Computed values

| compound | space group | method | average imaginary part of the interband relative permittivity (800–2500 nm) |
|---|---|---|---|
| Ba₄PdSi₃ | Pmm2, orthorhombic | r²SCAN | 16 |
| Pd₆Bi₂Te | Immm, orthorhombic | r²SCAN | 35 |
| TaNbGaC | P6̄m2, hexagonal | r²SCAN | 24 |
| Zr2In | C2/m | r²SCAN | 35 |
| ZrCuIn | P63mc | r²SCAN | 28 |
| Y₂Pt₂Si | C2/c, monoclinic | r²SCAN | 39 |
| Mg₂Au₅Ge | Cmmm, orthorhombic | r²SCAN | 59 |
| ScOsGe | P6̄2m, hexagonal | r²SCAN | 10 |
| MnRhPdAl | I4̄m2, tetragonal | r²SCAN | 35 |
| ZrNiIn | P6̄2m, hexagonal | r²SCAN | 27 |
| Zr₆IrGa₂ | P6̄2m, hexagonal | r²SCAN | 33 |
| FeBON | P4/nmm, tetragonal | r²SCAN | 10 |
| Ca₃Ag₂Si₄ | C2/m, monoclinic | r²SCAN | 12 |
| TiPtCu₂Zn | P2₁/m, monoclinic | r²SCAN | 35 |
| LaPt2Ge3 | I4/mmm | r²SCAN | 27 |
| ScZrTa₂C₄ | I4/mmm, tetragonal | r²SCAN | 8.8 |
| Sc₃AuGa₅ | P6̄2m, hexagonal | r²SCAN | 22 |
| MgRh₄Zn₂Si | P4/mmm, tetragonal | r²SCAN | 19 |
| Rh₆IrGa | P4/mmm, tetragonal | r²SCAN | 95 |
| Mn₂TiGa | P4/mmm, tetragonal | r²SCAN | 40 |
| Ti4RuRh3 | P4/mmm | r²SCAN | 25 |
| Ti3NbS8 | R-3m | r²SCAN+rVV10 | 6.7 |
| Pt3AgP | C2/m | r²SCAN | 33 |
| Mo₂RuB₂ | Pnnm, orthorhombic | r²SCAN | 58 |